With r2SCAN+rVV10, we obtain for Ti2SbS6 (No. 12) an EFG tensor eigenvalue Vzz for Ti of -1.54 ×10²¹ V/m², a η of the EFG at Ti of 0.04, a magnitude of the Ti quadrupole coupling constant of 9.22 MHz, a highest Ti NQR frequency of 1.98 MHz, an EFG tensor eigenvalue Vzz for Sb of 2.37 ×10²¹ V/m² and a η of the EFG at Sb of 0.32. Calculations on La4O3N (Cmmm) with r²SCAN yield a visible light transmission (VLT) through a 10 nm film of 86 %, a spectral extent of optical hyperbolicity of 0.00 eV and an avg. Im ε_inter for λ from 800 to 2500 nm of 2.3. With r2SCAN+rVV10, we obtain for OsOF4 (P21/c) a modulus of rigidity (G) of 11.5 GPa, an elastic modulus of 28.9 GPa, a Poisson's ratio of 0.25, a density ρ of 5.90 g/cm3, a bulk modulus B of 17.9 GPa and an elastic anisotropy (universal index) of 1.2. With HSE06 + SOC, we obtain for Ag2HgGeTe2S2 (No. 5) an undoped Seebeck coefficient at 600 K in the density-of-states scattering model of -634 uV/K and an undoped Seebeck coefficient at 900 K in the density-of-states scattering model of -420 uV/K. Calculations on eta-AuSn4 (No. 68) (biaxially strained by -0.8% in the (010) plane) with r²SCAN yield a density of states N(E) averaged over approximately EF ± 0.2 eV of 0.400 states/eV per atom, an E_strain of 0.983 meV atom⁻¹ and an average in-plane stress (tensile positive) of -0.825 GPa. Calculations on C2H6KNO4S2 (No. 14) with r2SCAN+rVV10 yield an energy separation between the two highest valence bands of 0.00 eV. Calculations on the Mg vacancy in Ba3MgSb2O9 (No. 194) with r2SCAN with HSE06 band edges yield an emission linewidth at 300 K for electron capture by the -1 charge state of 0.70 eV. Calculations on Sn2SeS (R-3m) with r2SCAN+rVV10 yield a mean atoms-in-molecules (AIM) basin volume for Sn of 22.8 Å^3, a mean atoms-in-molecules (AIM) basin volume for Se of 29.8 Å^3 and a mean atoms-in-molecules (AIM) basin volume for S of 26.6 Å^3. Calculations on C4H5CdN3O6 (No. 14) with r2SCAN+rVV10 yield a valence-band density-of-states effective mass of 9.2 m_e, an effective density of states in the valence band at 300 K of 7e+20 cm⁻³ and an energy separation between the two highest valence bands of 0.00 eV. With r2SCAN+rVV10, we obtain for the cesium calcium ytterbium antimonide Cs2CaYbSb2 (No. 115) a theoretical electronic band gap of 0.22 eV. With HSE, we obtain for the lanthanum molybdenum oxide La3MoO6 (No. 148) (remark: not the ground state) a magnetization M of 0.30 μ_B/atom. Calculations on the thallium lanthanum neptunium sulfide Tl3La3NpS8 (No. 166) with r2SCAN+rVV10 yield an electron effective mass m* of 5.30 m_e. Calculations on C16H30N2NiO10 (No. 2) with r2SCAN+rVV10 yield a VBM offset between the two spin channels of 0.16 eV and an opposite-spin conduction band edge above the CBM of 0.49 eV. Calculations on a Tm atom occupying a Sr lattice site in LiSr2(CN2)Br3 (No. 227) with r2SCAN with HSE06 band edges (remark: further charges may be stable) yield an unpaired electron count excluding 4f shells at charge +1 of 0.00 and an unpaired electron count excluding 4f shells at charge 0 of 1. With r2SCAN with HSE06 band edges, we obtain for interstitial O in K3VO3S (P21/m) an ε(+1/0) − Ev of 0.65 eV, an Ec − ε(+1/0) of 3.68 eV, an ε(0/-1) − Ev of 3.06 eV, an Ec − ε(0/-1) of 1.28 eV, an ε(-1/-2) − Ev of 3.17 eV and an Ec − ε(-1/-2) of 1.16 eV. Calculations on BaCaAs2O7 (No. 2) with r²SCAN yield an ion-clamped dielectric constant of 2.99, an ε0 − ε∞ of 6.84, a refr. index of 1.73, a birefringence of 0.032, an optical reflectivity at photon energies below Eg of 0.071 and an αe of 15.8 Å³ per formula unit.